Computed values

r2SCAN predicts that the 99Ru nuclear gamma resonance (NGR) spectrum of skutterudite LaRu₄As₁₂ has a Ru IS vs. Ru metal of -0.38 mm/s, a nuclear quadrupole coupling constant of ruthenium of 0.46 mm/s, a principal EFG component Vzz at the Ru site of 6.00 ×10²¹ V/m² and a ηQ(Ru) of 0.00.

r2SCAN+rVV10 gives MoTe (Cmcm) a density of 6.64 g/cc, an energy relative to the most stable decomposition products of 262 meV atom⁻¹, a crystal binding energy relative to isolated atoms of 4.25 eV atom⁻¹ and a total density of states (TDOS) at EF of 0.51 per eV per atom.

BLYP gives PtCo₃Al₄ (#123) a N(E) within ~0.2 eV of EF of 0.337 states/eV per atom.

HISS gives YPd₅Te (#123) a N(E) within ~0.2 eV of EF of 0.190 states/eV per atom.